r²SCAN run on Hf8C4N3 (space group C2/m) finished: per-atom electron population of the occupied Hf(5d) states = 2.6, normalized first moment of the occupied Hf 5d projected density of states about E_F = -3.73 eV, per-atom electron population of the occupied C(2p) states = 3.4, normalized first moment of the occupied C 2p projected density of states about E_F = -3.66 eV, per-atom electron population of the occupied N(2p) states = 4.1, normalized first moment of the occupied N 2p projected density of states about E_F = -5.07 eV
r²SCAN run on Ti3TaSn2 (space group Cmmm) finished: real part of the dielectric function at 633 nm = -0.46, Im(ε) at 633 nm = 23
r²SCAN run on Lu3Pd4 (space group R-3, rhombohedral) finished: hyperbolic bandwidth = 0.00 eV, average interband contribution to Im(ε) in the 800–2500 nm range = 47
HSE06 run on TiRh2Al3 (space group P4/mmm, tetragonal), +1.5% biaxial strain in the (001) plane, other dimensions held finished: calculated bandgap = 0.00 eV
r2SCAN+rVV10 run on Na4SnTe4 (space group P2_12_12_1, orthorhombic) finished: formation enthalpy = -0.84 eV per atom
HSE06 run on GePo3O8 (space group Ia-3, cubic) finished: formation enthalpy = -1.07 eV per atom
r²SCAN run on CuHgZnGaTe4 (space group I-4, tetragonal) finished: density ρ = 6.40 g/cc, atomization energy per atom = 2.57 eV per atom
r2SCAN+rVV10 run on MgO6H12I8 (space group P-1) finished: per-atom electron population of the occupied O(2p) states = 5.1, band center ε_2p − E_VBM of occupied O states = -5.50 eV, per-atom electron population of the occupied H(1s) states = 0.4, band center ε_1s − E_VBM of occupied H states = -8.30 eV, per-atom electron population of the occupied I(5p) states = 5.1, band center ε_5p − E_VBM of occupied I states = -1.61 eV
r2SCAN with HSE06 band edges run on Sr2ScGaS5 (space group Cmc2_1, orthorhombic), Si-for-Ga substitution (Si_Ga) finished: number of unpaired electrons in the +1 charge state = 0.00, number of unpaired electrons in the 0 charge state = 1
r²SCAN run on Mg14InSn (space group P4/mmm) finished: calculated bandgap = 0.00 eV
r²SCAN run on SrCuAgGe2 (space group I-4m2) finished: average volume per atom = 20.0 A^3/atom
r²SCAN run on Ag5Cu3F12 (space group P-62m, hexagonal) finished: log-log slope of magnetic moment versus volume = 0.03, K = 73.3 GPa
r2SCAN + spin-orbit coupling run on AlF3 (space group Im-3), electrons finished: maximum power factor divided by relaxation time at room temperature = 3.1 ×10¹⁰ W/(m K² s), maximum power factor divided by relaxation time at 600 K = 8.7 ×10¹⁰ W/(m K² s), maximum power factor divided by relaxation time at 900 K = 16 ×10¹⁰ W/(m K² s)
r²SCAN run on WRh6Zn5 (space group Cmmm) finished: ε_2^inter(3 eV) = 20, ε_2^inter(5 eV) = 7.1
r²SCAN run on SrCaNi2H6 (space group Fm-3m) finished: reflectivity difference ΔR between polarisations at λ = 633 nm = 0 points, mean imaginary relative permittivity ε″ due to interband transitions in the 800–2500 nm range = 3.1, ⟨σ_abs⟩/V over the 700–1350 nm band for a small sphere in H₂O = 36.0 μm² per μm³, ⟨σ_abs⟩/V over the 400–700 nm band for a small sphere in H₂O = 16.8 μm² per μm³
r2SCAN+U run on NaSrFeF6 (space group P2_12_12_1, orthorhombic) finished: Curie-Weiss temperature θ_CW = 0.004 K